First-principles data

Q: What does DFT-r2SCAN give for tetragonal Rh4Sb (#87)?
A: The mean Bader charge (Rh) is -0.17 e and the mean Bader charge (Sb) is 0.67 e.

Q: What does r2SCAN+rVV10 give for monoclinic BaScSe3 (#12)?
A: The mean Bader charge (Ba) is 1.46 e, the mean Bader charge (Sc) is 1.78 e and the mean Bader charge (Se) is -1.08 e.

Task: estimate the DFT-r2SCAN result for ScFe2B2 (I4/mmm).
Answer: mean Bader charge (Sc) 1.65 e, mean Bader charge (Fe) 0.09 e and mean Bader charge (B) -0.91 e

Task: estimate the r2SCAN+U result for triclinic BaCu2(PO4)2 (#2).
Answer: mean Bader charge (Ba) 1.71 e, mean Bader charge (Cu) 1.29 e, mean Bader charge (P) 3.85 e and mean Bader charge (O) -1.50 e

Q: What does DFT-r2SCAN give for tetragonal MoNi12Cu3 (#123)?
A: The mean Bader charge (Mo) is 0.79 e, the mean Bader charge (Ni) is -0.08 e and the mean Bader charge (Cu) is 0.04 e.

Q: What does DFT-r2SCAN give for HfSiP (P4/nmm)?
A: The mean Bader charge (Hf) is 1.73 e, the mean Bader charge (Si) is -0.56 e and the mean Bader charge (P) is -1.17 e.

Q: What does DFT-r2SCAN give for tetragonal MnNiRh14 (#123)?
A: The mean Bader charge (Mn) is 0.90 e, the mean Bader charge (Ni) is 0.27 e and the mean Bader charge (Rh) is -0.08 e.

Task: estimate the DFT-r2SCAN result for LaIr12B6 (R-3m).
Answer: mean Bader charge (La) 1.80 e, mean Bader charge (Ir) -0.24 e and mean Bader charge (B) 0.18 e

Q: What does DFT-r2SCAN give for Ti12Ga3Sn (Pmmm)?
A: The mean Bader charge (Ti) is 0.59 e, the mean Bader charge (Ga) is -1.77 e and the mean Bader charge (Sn) is -1.81 e.

Task: estimate the DFT-r2SCAN result for tetragonal IrPtZnAl (#99).
Answer: mean Bader charge (Ir) -1.55 e, mean Bader charge (Pt) -1.35 e, mean Bader charge (Zn) 0.63 e and mean Bader charge (Al) 2.27 e

Task: estimate the r2SCAN+U result for YFeSbO6 (P312).
Answer: mean Bader charge (Y) 2.35 e, mean Bader charge (Fe) 1.99 e, mean Bader charge (Sb) 3.07 e and mean Bader charge (O) -1.24 e

Q: What does DFT-r2SCAN give for hexagonal Mg6RuGa2 (#189)?
A: The mean Bader charge (Mg) is 1.45 e, the mean Bader charge (Ru) is -3.96 e and the mean Bader charge (Ga) is -2.38 e.

Q: What does DFT-r2SCAN give for tetragonal Ta4ZnGa (#124)?
A: The mean Bader charge (Ta) is 0.58 e, the mean Bader charge (Zn) is -1.14 e and the mean Bader charge (Ga) is -1.18 e.

Task: estimate the r2SCAN+rVV10 result for monoclinic YPuBr5 (#11).
Answer: mean Bader charge (Y) 1.97 e, mean Bader charge (Pu) 1.61 e and mean Bader charge (Br) -0.72 e

Q: What does DFT-r2SCAN give for monoclinic Rb3Na2IrO6 (#12)?
A: The mean Bader charge (Rb) is 0.83 e, the mean Bader charge (Na) is 0.88 e, the mean Bader charge (Ir) is 2.39 e and the mean Bader charge (O) is -1.10 e.

Q: What does DFT-r2SCAN give for tetragonal TiCuSn2 (#129)?
A: The mean Bader charge (Ti) is 1.22 e, the mean Bader charge (Cu) is -0.34 e and the mean Bader charge (Sn) is -0.44 e.

Q: What does r2SCAN+rVV10 give for rhombohedral Y8CuAs3Te4 (#166)?
A: The mean Bader charge (Y) is 1.71 e, the mean Bader charge (Cu) is -2.02 e, the mean Bader charge (As) is -1.97 e and the mean Bader charge (Te) is -1.44 e.

Task: estimate the r2SCAN+U result for K2CuP4O12 (Cc).
Answer: mean Bader charge (K) 0.90 e, mean Bader charge (Cu) 1.38 e, mean Bader charge (P) 3.87 e and mean Bader charge (O) -1.55 e

Q: What does DFT-r2SCAN give for monoclinic ThTeO5 (#15)?
A: The mean Bader charge (Th) is 2.88 e, the mean Bader charge (Te) is 3.50 e and the mean Bader charge (O) is -1.28 e.

Q: What does DFT-r2SCAN give for monoclinic HfTi4Ta (#12)?
A: The mean Bader charge (Hf) is -0.13 e, the mean Bader charge (Ti) is 0.41 e and the mean Bader charge (Ta) is -1.50 e.

Task: estimate the r2SCAN+rVV10 result for monoclinic Rb3Nd2TbTe6 (#12).
Answer: mean Bader charge (Rb) 0.78 e, mean Bader charge (Nd) 1.79 e, mean Bader charge (Tb) 1.80 e and mean Bader charge (Te) -1.28 e

Q: What does r2SCAN+rVV10 give for monoclinic Nb2Te3 (#12)?
A: The mean Bader charge (Nb) is 1.04 e and the mean Bader charge (Te) is -0.69 e.

Q: What does DFT-r2SCAN give for tetragonal Hf2CoB2 (#127)?
A: The mean Bader charge (Hf) is 1.65 e, the mean Bader charge (Co) is -0.52 e and the mean Bader charge (B) is -1.39 e.

Q: What does DFT-r2SCAN give for L12 TaCo3?
A: The mean Bader charge (Ta) is 1.26 e and the mean Bader charge (Co) is -0.42 e.